Computed values

r2SCAN meta-GGA predicts that Ti<sub>3</sub>HfC<sub>4</sub> (Pm-3m, No. 221) has a mean phonon frequency (Hf) of 182 cm-1, a mean phonon frequency (Ti) of 287 cm-1 and a mean phonon frequency (C) of 573 cm-1.